DFT results

At the r2SCAN+U level, Mg2Mn3O8 (R-3m) shows a shear modulus G of 73 GPa and a Young's modulus (Y) of 190 GPa.
At the r2SCAN level, CaLa5Se8 (I-4) shows a shear modulus G of 29 GPa and a Young's modulus (Y) of 75 GPa.
At the r2SCAN level, AgAl2 (P-3m1) shows a shear modulus G of 47.9 GPa, a Young's modulus (Y) of 124 GPa, a Poisson ratio (ν) of 0.29, a calculated density of 5.47 g/cm3, a bulk modulus of elasticity of 97.7 GPa and a Ranganathan–Ostoja-Starzewski anisotropy index of 0.42.
At the r2SCAN level, MnNi4Au (F-43m) shows a shear modulus G of 81.6 GPa, a Young's modulus (Y) of 212 GPa, a Poisson ratio (ν) of 0.30, a calculated density of 10.9 g/cm3, a bulk modulus of elasticity of 178 GPa and a Ranganathan–Ostoja-Starzewski anisotropy index of 0.07.
At the r2SCAN level, Ca3Rh4Si4 (I-43m) shows a shear modulus G of 51.5 GPa, a Young's modulus (Y) of 136 GPa, a Poisson ratio (ν) of 0.32, a calculated density of 5.27 g/cm3, a bulk modulus of elasticity of 122 GPa and a Ranganathan–Ostoja-Starzewski anisotropy index of 0.08.
At the r2SCAN level, Sc4AuS2 (Cmcm) shows a shear modulus G of 51 GPa and a Young's modulus (Y) of 130 GPa.
According to r2SCAN, MgMoRh2 (P4/mmm) has a shear modulus G of 97.3 GPa, a Young's modulus (Y) of 247 GPa, a Poisson ratio (ν) of 0.27, a calculated density of 9.22 g/cm3, a bulk modulus of elasticity of 175 GPa and a Ranganathan–Ostoja-Starzewski anisotropy index of 0.57.
According to r2SCAN, KNaLaNbO5 (P4/nmm) has a shear modulus G of 38 GPa and a Young's modulus (Y) of 98 GPa.
At the r2SCAN level, LaMg10Pd2 (Fmmm) shows a shear modulus G of 24.0 GPa, a Young's modulus (Y) of 61.8 GPa, a Poisson ratio (ν) of 0.29, a calculated density of 3.47 g/cm3, a bulk modulus of elasticity of 48.9 GPa and a Ranganathan–Ostoja-Starzewski anisotropy index of 1.7.
At the r2SCAN level, TaNbNiP (P21/m) shows a shear modulus G of 125 GPa, a Young's modulus (Y) of 318 GPa, a Poisson ratio (ν) of 0.28, a calculated density of 10.5 g/cm3, a bulk modulus of elasticity of 236 GPa and a Ranganathan–Ostoja-Starzewski anisotropy index of 0.27.
At the r2SCAN level, YNiRuSi2 (I-4m2) shows a shear modulus G of 93.2 GPa, a Young's modulus (Y) of 233 GPa, a Poisson ratio (ν) of 0.25, a calculated density of 6.50 g/cm3, a bulk modulus of elasticity of 156 GPa and a Ranganathan–Ostoja-Starzewski anisotropy index of 0.25.
At the r2SCAN+rVV10 level, Ba4SnSb4 (P42/nmc) shows a shear modulus G of 16 GPa and a Young's modulus (Y) of 42 GPa.
At the r2SCAN level, Ti2VCN2 (I4/mmm) shows a shear modulus G of 208 GPa and a Young's modulus (Y) of 500 GPa.
At the r2SCAN level, Ca2Ag4Ga3Al (P-4m2) shows a shear modulus G of 20.8 GPa, a Young's modulus (Y) of 56.6 GPa, a Poisson ratio (ν) of 0.36, a calculated density of 6.08 g/cm3, a bulk modulus of elasticity of 68.5 GPa and a Ranganathan–Ostoja-Starzewski anisotropy index of 0.77.
According to r2SCAN, Ti3V3Pt2 (Pmm2) has a shear modulus G of 98.4 GPa, a Young's modulus (Y) of 251 GPa, a Poisson ratio (ν) of 0.28, a calculated density of 9.67 g/cm3, a bulk modulus of elasticity of 186 GPa and a Ranganathan–Ostoja-Starzewski anisotropy index of 0.09.
At the r2SCAN level, NbNiB2 (Pnma) shows a shear modulus G of 188 GPa and a Young's modulus (Y) of 463 GPa.
At the r2SCAN level, Y6Al2CO (Fm-3m) shows a shear modulus G of 65.7 GPa, a Young's modulus (Y) of 157 GPa, a Poisson ratio (ν) of 0.20, a calculated density of 4.62 g/cm3, a bulk modulus of elasticity of 86.3 GPa and a Ranganathan–Ostoja-Starzewski anisotropy index of 0.01.
At the r2SCAN level, Ti3Ni2RhGa3 (P-62m) shows a shear modulus G of 72.3 GPa, a Young's modulus (Y) of 189 GPa, a Poisson ratio (ν) of 0.31, a calculated density of 7.54 g/cm3, a bulk modulus of elasticity of 164 GPa and a Ranganathan–Ostoja-Starzewski anisotropy index of 0.42.
At the r2SCAN+D4 level, Al3SbTe3 (Pmm2) shows a shear modulus G of 21 GPa and a Young's modulus (Y) of 52 GPa.
According to r2SCAN, PdPt4Sb2 (P4/mmm) has a shear modulus G of 45.4 GPa, a Young's modulus (Y) of 126 GPa, a Poisson ratio (ν) of 0.38, a calculated density of 15.1 g/cm3, a bulk modulus of elasticity of 180 GPa and a Ranganathan–Ostoja-Starzewski anisotropy index of 1.3.
At the r2SCAN+U level, orthorhombic TmVO3 shows a shear modulus G of 90.8 GPa, a Young's modulus (Y) of 238 GPa, a Poisson ratio (ν) of 0.31, a calculated density of 8.17 g/cm3, a bulk modulus of elasticity of 205 GPa and a Ranganathan–Ostoja-Starzewski anisotropy index of 0.18.
According to r2SCAN, Y5RhSe4 (I4/mmm) has a shear modulus G of 43.1 GPa, a Young's modulus (Y) of 110 GPa, a Poisson ratio (ν) of 0.27, a calculated density of 5.98 g/cm3, a bulk modulus of elasticity of 79.9 GPa and a Ranganathan–Ostoja-Starzewski anisotropy index of 0.89.
At the r2SCAN+U level, Mn2FeTi3(PO4)6 (R3) shows a shear modulus G of 55.2 GPa, a Young's modulus (Y) of 145 GPa, a Poisson ratio (ν) of 0.31, a calculated density of 3.27 g/cm3, a bulk modulus of elasticity of 128 GPa and a Ranganathan–Ostoja-Starzewski anisotropy index of 0.09.
According to r2SCAN, TiNb2O7 (P1) has a shear modulus G of 66.8 GPa, a Young's modulus (Y) of 177 GPa, a Poisson ratio (ν) of 0.32, a calculated density of 4.30 g/cm3, a bulk modulus of elasticity of 167 GPa and a Ranganathan–Ostoja-Starzewski anisotropy index of 0.66. Measurements on TiNb2O7 (monoclinic, C2/m) find a density of 4.34 g/cm³.
According to r2SCAN+rVV10, PON (I212121) has a shear modulus G of 60 GPa and a Young's modulus (Y) of 135 GPa.
According to r2SCAN, Ba2Sn (Fm-3m) has a shear modulus G of 11 GPa and a Young's modulus (Y) of 27 GPa.
According to r2SCAN, Ba3AlF9 (Pnma) has a shear modulus G of 21.2 GPa, a Young's modulus (Y) of 56.4 GPa, a Poisson ratio (ν) of 0.33, a calculated density of 4.89 g/cm3, a bulk modulus of elasticity of 54.7 GPa and a Ranganathan–Ostoja-Starzewski anisotropy index of 0.65.
At the r2SCAN level, CrRu2Ir5 (Fmm2) shows a shear modulus G of 171 GPa, a Young's modulus (Y) of 437 GPa, a Poisson ratio (ν) of 0.28, a calculated density of 18.2 g/cm3, a bulk modulus of elasticity of 330 GPa and a Ranganathan–Ostoja-Starzewski anisotropy index of 0.30.
According to r2SCAN, CeYO3 (Pnma) has a shear modulus G of 63 GPa and a Young's modulus (Y) of 165 GPa.
At the r2SCAN level, MnCoB3 (Cmcm) shows a shear modulus G of 164 GPa, a Young's modulus (Y) of 402 GPa, a Poisson ratio (ν) of 0.23, a calculated density of 6.31 g/cm3, a bulk modulus of elasticity of 242 GPa and a Ranganathan–Ostoja-Starzewski anisotropy index of 0.24.
According to r2SCAN+rVV10, CsPrCdTe3 (Cmcm) has a shear modulus G of 13 GPa and a Young's modulus (Y) of 31 GPa.
At the r2SCAN level, TiSn7O16 (Immm) shows a shear modulus G of 100 GPa and a Young's modulus (Y) of 259 GPa.